First-principles data

As2 O6 Pb1 [P-31m], missing oxygen atom (v_O)
functional: r2SCAN with HSE06 band edges
remark: further charges may be stable
transition level above valence band (+2/0): 2.02 eV
transition level below conduction band (+2/0): 1.84 eV
transition level above valence band (0/-2): 2.48 eV
transition level below conduction band (0/-2): 1.38 eV

ordered MgSn0.5Si0.5P2 [I-4], hydrogen in an interstitial position (H_i)
functional: r2SCAN with HSE06 band edges
transition level above valence band (+1/-1): 1.59 eV
transition level below conduction band (+1/-1): 0.75 eV

In3GaN4 [Cm], Sn on In's site, site 2a at 0.49 0 0.49
functional: DD-RSH-CAM
remark: further charges may be stable
transition level above valence band (+1/0): 0.98 eV
transition level below conduction band (+1/0): 0.00 eV

ordered In1.5Ga0.5O3 [Ia-3], missing indium atom (v_In)
functional: r2SCAN with HSE06 band edges
transition level above valence band (+3/+2): 0.13 eV
transition level below conduction band (+3/+2): 2.62 eV
transition level above valence band (+2/+1): 0.95 eV
transition level below conduction band (+2/+1): 1.80 eV
transition level above valence band (+1/0): 1.34 eV
transition level below conduction band (+1/0): 1.41 eV